When the strontium europium silver arsenide SrEuAg₂As₂ (P-3m1, no. 164) is calculated with DFT-r2SCAN, the Ag–As nearest-neighbor distance is 2.61 angstrom, the Eu–Ag nearest-neighbor distance is 3.29 angstrom and the Sr–As nearest-neighbor distance is 3.36 angstrom.